Computed values

At the r2SCAN level, CuScSe₂ (space group C2/m, no. 12) (temperature: 300 K) shows a lattice thermal conductivity κ_L in the a direction of 2.8 W/m-K, a lattice contribution to the b-axis thermal conductivity of 3.9 W/m-K and a lattice part of the thermal conductivity along c of 2.8 W/m-K.

At the r2SCAN level, AcAs₂Li₂Na (space group P-3m1, no. 164) shows a m_e* of 0.53 mₑ.